Simulation summary

LiPbNdIrO6 (space group P21) was studied in r2SCANh (remark: 4f levels left out), where its theoretical bandgap energy equals 1.13 eV.
Within r2SCAN, Li4CeO4 (space group Cmcm) is found to have a theoretical bandgap energy of 2.14 eV.